DFT results

Y2Ni2Zn3 in C2/m, monoclinic was studied in DFT (r2SCAN), where its Y 4d projected DOS at the Fermi level (states/eV per Y atom) equals 0.74, its Ni 3d projected DOS at the Fermi level (states/eV per Ni atom) equals 0.36 and its Zn 3d projected DOS at the Fermi level (states/eV per Zn atom) equals 0.011.
WPt6Ag in P4/mmm, tetragonal was studied in DFT (r2SCAN), where its W 5d projected DOS at the Fermi level (states/eV per W atom) equals 0.66, its Pt 5d projected DOS at the Fermi level (states/eV per Pt atom) equals 0.61 and its Ag 4d projected DOS at the Fermi level (states/eV per Ag atom) equals 0.15.
Within DFT (r2SCAN), SrRhCuGe2 in I-4m2, tetragonal is found to have a Sr 4d projected DOS at the Fermi level (states/eV per Sr atom) of 0.45, a Rh 4d projected DOS at the Fermi level (states/eV per Rh atom) of 0.97, a Cu 3d projected DOS at the Fermi level (states/eV per Cu atom) of 0.19, a Ge 4s projected DOS at the Fermi level (states/eV per Ge atom) of 0.052 and a Ge 4p projected DOS at the Fermi level (states/eV per Ge atom) of 0.48.
Co3Sn4 in C2/m, monoclinic was studied in DFT (r2SCAN), where its Co 3d projected DOS at the Fermi level (states/eV per Co atom) equals 0.77, its Sn 5s projected DOS at the Fermi level (states/eV per Sn atom) equals 0.038 and its Sn 5p projected DOS at the Fermi level (states/eV per Sn atom) equals 0.21.
Sc4InN3 in P6_3/mmc, hexagonal was studied in DFT (r2SCAN), where its Sc 3d projected DOS at the Fermi level (states/eV per Sc atom) equals 0.37, its In 5s projected DOS at the Fermi level (states/eV per In atom) equals 0.045, its In 5p projected DOS at the Fermi level (states/eV per In atom) equals 0.25 and its N 2p projected DOS at the Fermi level (states/eV per N atom) equals 0.021.
Ti5Nb5P6 in Amm2, orthorhombic was studied in DFT (r2SCAN), where its Ti 3d projected DOS at the Fermi level (states/eV per Ti atom) equals 0.71, its Nb 4d projected DOS at the Fermi level (states/eV per Nb atom) equals 0.93 and its P 3p projected DOS at the Fermi level (states/eV per P atom) equals 0.076.
CuZrTe2 in P2_1/m, monoclinic was studied in r²SCAN+rVV10, where its Cu 3d projected DOS at the Fermi level (states/eV per Cu atom) equals 0.051, its Zr 4d projected DOS at the Fermi level (states/eV per Zr atom) equals 1.00, its Te 5s projected DOS at the Fermi level (states/eV per Te atom) equals 0.005 and its Te 5p projected DOS at the Fermi level (states/eV per Te atom) equals 0.13.
Within DFT (r2SCAN), Li4MgPt2Al in P-4m2, tetragonal is found to have a Pt 5d projected DOS at the Fermi level (states/eV per Pt atom) of 0.17 and an Al 3p projected DOS at the Fermi level (states/eV per Al atom) of 0.68.
Within DFT (r2SCAN), Cu6ZnIn in P-6m2, hexagonal is found to have a Cu 3d projected DOS at the Fermi level (states/eV per Cu atom) of 0.086, a Zn 3d projected DOS at the Fermi level (states/eV per Zn atom) of 0.007, an In 5s projected DOS at the Fermi level (states/eV per In atom) of 0.090 and an In 5p projected DOS at the Fermi level (states/eV per In atom) of 0.41.
Within DFT (r2SCAN), CaNiPdAl5 in Imm2, orthorhombic is found to have a Ca 3d projected DOS at the Fermi level (states/eV per Ca atom) of 0.26, a Ni 3d projected DOS at the Fermi level (states/eV per Ni atom) of 0.31, a Pd 4d projected DOS at the Fermi level (states/eV per Pd atom) of 0.14 and an Al 3p projected DOS at the Fermi level (states/eV per Al atom) of 0.27.
Within DFT (r2SCAN), La3MgCo8 in P3m1, trigonal is found to have a La 5d projected DOS at the Fermi level (states/eV per La atom) of 0.43, a La 4f projected DOS at the Fermi level (states/eV per La atom) of 0.089 and a Co 3d projected DOS at the Fermi level (states/eV per Co atom) of 0.60.
Dy3Fe2Si3 in Cmcm was studied in DFT (r2SCAN), where its Dy 5d projected DOS at the Fermi level (states/eV per Dy atom) equals 0.51, its Fe 3d projected DOS at the Fermi level (states/eV per Fe atom) equals 1.21 and its Si 3p projected DOS at the Fermi level (states/eV per Si atom) equals 0.15.